1. tetragonal Bi1 Fe2 Sb1 V2 in P-4m2, No. 115: PBEsol volume of the unit cell 96.97 Å³, number of atoms in the cell 6
2. triclinic Co1 Mn2 O24 P6 V3 in P1, No. 1: r2SCAN+U volume of the unit cell (Z = 1) 436.3 Å³, volume per atom 12.12 Å³
3. hexagonal Cu3 P1 in P6_322, No. 182: LDA volume of the unit cell 106.0 Å³, number of atoms in the cell 8, volume per atom 13.24 Å³
4. triclinic Cd1 Hg1 Mg3 Se1 Te4 in P1, No. 1: PBEsol+D3 volume of the unit cell 316.9 Å³, number of formula units Z 1
5. Fe4Ru8Ga3Ge in R-3m: r2SCAN volume of the unit cell (hexagonal axes) 633.1 Å³, number of formula units Z 3, volume per atom 13.19 Å³
6. rhombohedral C2 Cl2 Mo1 Nb2 in R-3m, No. 166: r2SCAN+rVV10 volume of the unit cell (hexagonal axes) 319.4 Å³, number of formula units Z 3
7. trigonal F6 K1 Na1 Ti1 in P312, No. 149: LDA volume of the unit cell (9 atoms) 135.9 Å³
8. cubic perovskite BaNbO3 in Pm-3m: revTPSS volume of the unit cell 69.02 Å³, number of formula units Z 1
9. cubic In1 Sn1 in Pm-3m, No. 221: MS2 volume of the unit cell 50.97 Å³, number of atoms in the cell 2, volume per atom 25.49 Å³
10. rhombohedral Ca1 F6 Si1 in R-3, No. 148: vdW-DF3-opt1 volume of the unit cell (hexagonal axes) 305.3 Å³, number of atoms in the cell 24
11. rhombohedral Au3 Bi2 Cs1 Rb2 in R-3m, No. 166: PET-OMAD-S+D3(BJ) (machine-learned potential) volume of the unit cell (hexagonal axes, Z = 3) 731.3 Å³
12. Cd3HgSe4 in Cm: PBEsol volume of the unit cell (16 atoms) 452.9 Å³